Computed values

Task: estimate the r2SCAN+SOC result for Ni2RhPt9 in No. 123.
Answer: MAE per unit volume -1.09 MJ/m³, magnetic anisotropy energy (MAE) -0.39 meV per magnetic atom and spin part of the magnetisation 0.39 T

Task: estimate the r2SCAN+SOC result for YFeAl5 in No. 123.
Answer: MAE per unit volume -0.20 MJ/m³ and magnetic anisotropy energy (MAE) -0.15 meV per magnetic atom

Task: estimate the r2SCAN+SOC result for Sc2Mn in No. 139.
Answer: MAE per unit volume -0.22 MJ/m³, magnetic anisotropy energy (MAE) -0.090 meV per magnetic atom and spin part of the magnetisation 0.39 T

Task: estimate the r2SCAN+SOC result for Fe2Pt8In in No. 12.
Answer: MAE per unit volume 4.37 MJ/m³, magnetic anisotropy energy (MAE) 2.3 meV per magnetic atom, μ₀H_a 18 T, magnetic hardness parameter 3.89, upper bound on (BH)_max 72 kJ/m³ and spin part of the magnetisation 0.60 T